formula  symmetry  case  method  result
graţianite (Bi2MnS4)  -  at 300 kelvin  r2SCAN meta-GGA  median phonon group velocity (heat-carrying modes, minimum-κ direction) 1.2 km/s; median lifetime of heat-carrying phonons along the direction of lowest thermal conductivity 11 ps
α-GaPO4  P3121  at 300 K  r2SCAN meta-GGA  median group speed of heat-conducting phonon modes 2.8 km/s
trigonal SrBiSbO6  P-31c  at 600 kelvin  r2SCAN meta-GGA  median phonon group velocity (heat-carrying modes, minimum-κ direction) 1.6 km/s; median lifetime of heat-carrying phonons along the direction of lowest thermal conductivity 8.3 ps
monoclinic AlWO4  C2/m  at 600 kelvin  r2SCAN+U  median phonon group velocity (heat-carrying modes, minimum-κ direction) 2.7 km/s; median lifetime of heat-carrying phonons along the direction of lowest thermal conductivity 6.7 ps
KYO2  R-3m  at 300 K  r2SCAN meta-GGA  median speed of the phonons responsible for heat conduction along the easiest heat-flow direction 2.6 km/s; median phonon lifetime (heat-carrying modes, κ_max direction) 5.4 ps
monoclinic Hf2TeS6  C2/m  at 300 kelvin  r2SCAN+rVV10  median speed of the phonons responsible for heat conduction along the easiest heat-flow direction 2.7 km/s; median phonon lifetime (heat-carrying modes, κ_max direction) 24 ps
orthorhombic BaAu2SnSe4  I222  at 300 kelvin  r2SCAN+rVV10  median speed of the phonons responsible for heat conduction along the easiest heat-flow direction 0.93 km/s; median phonon lifetime (heat-carrying modes, κ_max direction) 10 ps
monoclinic copper niobate  P2_1/c  at 300 kelvin  r2SCAN meta-GGA  median speed of the phonons responsible for heat conduction along the easiest heat-flow direction 2.2 km/s; median phonon lifetime (heat-carrying modes, κ_max direction) 7.2 ps
zeta-vanadium pentoxide  -  at 600 kelvin  r2SCAN meta-GGA  median speed of the phonons responsible for heat conduction along the easiest heat-flow direction 2.8 km/s; median phonon lifetime (heat-carrying modes, κ_max direction) 1.4 ps
CuVO3F  P-1  at 300 K  r2SCAN meta-GGA  median phonon group velocity (heat-carrying modes, minimum-κ direction) 1.7 km/s; median lifetime of heat-carrying phonons along the direction of lowest thermal conductivity 4.5 ps
monoclinic SbAsP2  Cm  at 600 kelvin  r2SCAN+rVV10  median phonon group velocity (heat-carrying modes, minimum-κ direction) 1.4 km/s; median lifetime of heat-carrying phonons along the direction of lowest thermal conductivity 20 ps
cubic Ag3Ge5P6  I-43m  at 300 kelvin  r2SCAN meta-GGA  median group speed of heat-conducting phonon modes 1.3 km/s
Au2Se  P4/nmm  at 300 K  r2SCAN+rVV10  median speed of the phonons responsible for heat conduction along the easiest heat-flow direction 1.0 km/s; median phonon lifetime (heat-carrying modes, κ_max direction) 6.2 ps
orthorhombic ScAlSe3  Pnma  at 600 kelvin  r2SCAN+rVV10  median speed of the phonons responsible for heat conduction along the easiest heat-flow direction 1.8 km/s; median phonon lifetime (heat-carrying modes, κ_max direction) 9.6 ps
rhombohedral KYbS2  R-3m  at 300 kelvin  r2SCAN meta-GGA  median speed of the phonons responsible for heat conduction along the easiest heat-flow direction 1.5 km/s; median phonon lifetime (heat-carrying modes, κ_max direction) 20 ps
hexagonal Zr2InN  P6_3/mmc  at 600 kelvin  r2SCAN meta-GGA  median phonon group velocity (heat-carrying modes, minimum-κ direction) 2.6 km/s; median lifetime of heat-carrying phonons along the direction of lowest thermal conductivity 12 ps
rhombohedral AlSiS  R-3m  at 300 kelvin  r2SCAN+rVV10  median speed of the phonons responsible for heat conduction along the easiest heat-flow direction 2.8 km/s; median phonon lifetime (heat-carrying modes, κ_max direction) 22 ps
triclinic gold(II) sulfate  P-1  at 300 kelvin  r2SCAN+rVV10  median group speed of heat-conducting phonon modes 1.8 km/s
β′-molybdenum trioxide  P2_1/c  at 600 kelvin  r2SCAN meta-GGA  median phonon group velocity (heat-carrying modes, minimum-κ direction) 1.9 km/s; median lifetime of heat-carrying phonons along the direction of lowest thermal conductivity 1.3 ps
NiCr3S6  R-3  at 300 K  r2SCAN meta-GGA  median speed of the phonons responsible for heat conduction along the easiest heat-flow direction 2.6 km/s; median phonon lifetime (heat-carrying modes, κ_max direction) 9.7 ps
rhombohedral SrSn4Se8  R-3m  at 300 kelvin  r2SCAN+rVV10  median phonon group velocity (heat-carrying modes, minimum-κ direction) 1.0 km/s; median lifetime of heat-carrying phonons along the direction of lowest thermal conductivity 16 ps
monoclinic MgCrF4  C2/c  at 300 kelvin  r2SCAN+U  median phonon group velocity (heat-carrying modes, minimum-κ direction) 1.6 km/s; median lifetime of heat-carrying phonons along the direction of lowest thermal conductivity 4.6 ps
CrTeS4  P2/m  at 300 K  r2SCAN+rVV10  median phonon group velocity (heat-carrying modes, minimum-κ direction) 1.5 km/s; median lifetime of heat-carrying phonons along the direction of lowest thermal conductivity 66 ps
MoCl3  P-31c  at 300 K  r2SCAN+U+rVV10  median phonon group velocity (heat-carrying modes, minimum-κ direction) 1.2 km/s; median lifetime of heat-carrying phonons along the direction of lowest thermal conductivity 13 ps
SnP2S6  R3  at 300 K  r2SCAN+rVV10  median speed of the phonons responsible for heat conduction along the easiest heat-flow direction 2.3 km/s; median phonon lifetime (heat-carrying modes, κ_max direction) 23 ps
orthorhombic Rb2PtTe2  Immm  at 300 kelvin  r2SCAN+rVV10  median speed of the phonons responsible for heat conduction along the easiest heat-flow direction 2.0 km/s; median phonon lifetime (heat-carrying modes, κ_max direction) 10 ps
monoclinic CoZrBr6  C2/c  at 300 kelvin  r2SCAN+U+rVV10  median phonon group velocity (heat-carrying modes, minimum-κ direction) 1.2 km/s; median lifetime of heat-carrying phonons along the direction of lowest thermal conductivity 16 ps
monoclinic BaSrGaGeN  P2_1/m  at 300 kelvin  r2SCAN+rVV10  median phonon group velocity (heat-carrying modes, minimum-κ direction) 1.4 km/s; median lifetime of heat-carrying phonons along the direction of lowest thermal conductivity 18 ps
monoclinic ZnCo4O8  C2/m  at 600 kelvin  r2SCAN+U  median phonon group velocity (heat-carrying modes, minimum-κ direction) 3.0 km/s; median lifetime of heat-carrying phonons along the direction of lowest thermal conductivity 4.0 ps
CaFe2O4-type BaDy2O4  -  at 600 kelvin  r2SCAN meta-GGA  median speed of the phonons responsible for heat conduction along the easiest heat-flow direction 2.0 km/s; median phonon lifetime (heat-carrying modes, κ_max direction) 3.1 ps
tetragonal Ta2Se  P4/nmm  at 600 kelvin  r2SCAN+rVV10  median phonon group velocity (heat-carrying modes, minimum-κ direction) 1.3 km/s; median lifetime of heat-carrying phonons along the direction of lowest thermal conductivity 53 ps
orthorhombic Sr2YMnS5  Cmc2_1  at 600 kelvin  r2SCAN meta-GGA  median speed of the phonons responsible for heat conduction along the easiest heat-flow direction 1.9 km/s; median phonon lifetime (heat-carrying modes, κ_max direction) 1.7 ps